DFT results

When CaLa6Rh4 [P1] is calculated with r2SCAN meta-GGA, the calcium electric field gradient (Vzz) is -3.25 ×10²¹ V/m², the Ca quadrupolar asymmetry parameter ηQ is 0.61, the absolute value of eQV_zz/h at the calcium nucleus is 3.21 MHz and the highest Ca NQR frequency is 0.661 MHz.
When C7Y4 [P21/c] is calculated with r2SCAN meta-GGA, the shear modulus μ is 68.0 GPa, the E-modulus is 172 GPa, the Poisson's ratio ν is 0.26, the mass per unit volume is 4.58 g/cc, the bulk modulus B is 120 GPa and the AU is 0.30.
We ran r2SCAN+U on ZnNi4O5 [Immm] and found that its electron effective mass me* along the a direction is 0.30 m_e, its electron mass parallel to the c-axis is 0.31 m_e and its conduction-band effective mass along b is 0.31 m_e.
We ran SCAN+rVV10 on BaGa2LaPd2 [P-3m1] and found that its formation energy per atom is -0.8 eV per atom.
When Al2InNP2 [Imm2] ((001) biaxial strain, ε = -1.5%) is calculated with DFT-LDA, the calculated band gap is 0.8 eV.
When Bi2F11Fe [Ibam] is calculated with r2SCAN+U, the ⟨V_Bader⟩(Bi) is 14.2 Å³, the ⟨V_Bader⟩(Fe) is 7.9 Å³ and the ⟨V_Bader⟩(F) is 14.9 Å³.
When O12Ru2Sm5 [C2/m] is calculated with r2SCAN meta-GGA, the electron effective mass m* is 10.00 m_e.
When ErZn2 [Imma] is calculated with r2SCAN, from the optical spectrum, the Drude plasma frequency is 4.39 eV.
We ran r2SCAN+rVV10 on AlAuF8 [P-1] and found that its mass per unit volume is 5.01 g/cc, its E_hull (compound itself excluded from the hull) is 10 meV per atom and its E_coh per atom is 3.60 eV per atom.
When FePdTe4 [P2/m] is calculated with r2SCAN+rVV10, the formation energy per atom is -0.2 eV per atom.
When C6H10INO2 [P-1] is calculated with r2SCAN+rVV10, the absolute value of eQV_zz/h at the iodine nucleus is 1604 MHz and the highest I NQR frequency is 481 MHz.
When WCoPt14 [P4/mmm] is calculated with r2SCAN meta-GGA, the shortest W–Pt bond length is 2.72 angstrom, the shortest Co–Pt bond length is 2.73 angstrom and the nearest-neighbour spacing d(Pt–Pt) is 2.73 angstrom.
When BaP15 [P-1] is calculated with r2SCAN+rVV10 (remark: metallic, and in good metals electrons carry most of the heat), the bulk modulus divided by modulus of rigidity is 1.67, the longitudinal speed of sound is 4.44 km/s, the shear sound velocity is 2.56 km/s, the vm is 2.84 km/s, the Debye temperature θD is 301 K and the minimal lattice thermal conductivity (k_min) is 0.67 W/m-K.
We ran r2SCAN meta-GGA on BaCu2InS4 [I-42m] and found that its Js is 0.036 T and its spin polarization ratio at the Fermi level is 11 %.
We ran DFT (PBEsol) on Ba2SeTe [R3m] and found that its lowest optical phonon frequency at Γ (imaginary shown as negative) is 63.47 cm-1.
We ran r2SCAN meta-GGA on CaNi6Y12 [Im-3] and found that its N_3d(EF) of Ca in states/(eV·Ca atom) is 0.29, its N_4d(EF) of Y in states/(eV·Y atom) is 1.03 and its N_3d(EF) of Ni in states/(eV·Ni atom) is 0.34.